r2SCAN+rVV10 gives manganese platinum arsenide (Mn5PtAs2) (Pmm2) (remark: the magnetic order is undecided) a site magnetic moment (max.) of 3.96 Bohr magnetons, a J_s of 0.31 T, an absolute DOS spin polarization at E_F of 32 % and a lowest energy among non-FM spin configurations, referenced to FM of -151 meV per magnetic atom.
DFT (r2SCAN) gives MnCuAl2 intermetallic (P4/mmm) a site magnetic moment (max.) of 3.04 Bohr magnetons, a J_s of 0.00 T, an absolute DOS spin polarization at E_F of 0.00 % and a lowest energy among non-FM spin configurations, referenced to FM of -21 meV per magnetic atom.
r2SCAN+U gives zinc cobalt fluoride (Zn2CoF6) (Cmmm) a site magnetic moment (max.) of 2.64 Bohr magnetons, a J_s of 0.00 T and a lowest energy among non-FM spin configurations, referenced to FM of -7 meV per magnetic atom.
r2SCAN+U gives Cs4Mo4(TeO4)(SO4)7 (P3) (remark: the magnetic order is undecided) a site magnetic moment (max.) of 1.80 Bohr magnetons, a J_s of 0.18 T and a lowest energy among non-FM spin configurations, referenced to FM of 0.0 meV per magnetic atom.